First-principles data

Li3BS3 (Pnma), Si on B's site, in the growth that favours it most by r²SCAN with HSE06 band edges => formation energy with the Fermi level at midgap 1.85 eV
Ba2ZnSb2 (#72), potassium replacing barium (K_{Ba}), under the most favorable growth conditions for the defect by r²SCAN+rVV10 with HSE06 band edges => formation energy with the Fermi level at midgap 0.12 eV
Li3AlF6 (Pna21), interstitial H, in the growth that favours it most by r²SCAN with HSE06 band edges => formation energy with the Fermi level at midgap 1.78 eV
Mg2GeSe4 (#62), hydrogen interstitial defect (H_{i}), under the most favorable growth conditions for the defect by r²SCAN with HSE06 band edges => formation energy with the Fermi level at midgap 1.46 eV
Ga7AlSb8 (F-43m), interstitial H, in the growth that favours it most by r²SCAN+rVV10 with HSE06 band edges => formation energy with the Fermi level at midgap 1.88 eV
MgAl2O4 spinel (Fd-3m), F on O's site, in the growth that favours it most by r²SCAN with HSE06 band edges (remark: further charges may be stable) => formation energy with the Fermi level at midgap -0.32 eV
magnesium orthoborate (#58), silicon replacing boron (Si_{B}), under the most favorable growth conditions for the defect by r²SCAN with HSE06 band edges => formation energy with the Fermi level at midgap 0.87 eV
1T-zirconium disulfide (#164), hydrogen interstitial defect (H_{i}), under the most favorable growth conditions for the defect by r²SCAN+rVV10 with HSE06 band edges (remark: further charges may be stable) => formation energy with the Fermi level at midgap 0.79 eV
Cd3SeS2 (Fdd2), In on Cd's site, site 16b at 0.01 0.08 0.5, in the growth that favours it most by r²SCAN+rVV10 with HSE06 band edges => formation energy with the Fermi level at midgap -0.55 eV
strontium dialuminate (#15), hydrogen interstitial defect (H_{i}), under the most favorable growth conditions for the defect by r²SCAN with HSE06 band edges => formation energy with the Fermi level at midgap 1.11 eV
c-boron arsenide, arsenic self-interstitial (As_{i}), under the most favorable growth conditions for the defect by r²SCAN with HSE06 band edges => formation energy with the Fermi level at midgap 8.28 eV
RbTi2Br9 (P2/c), Ba on Rb's site, in equilibrium with the phases into which the crystal would decompose by r²SCAN+rVV10 with HSE06 band edges => formation energy with the Fermi level at midgap -0.05 eV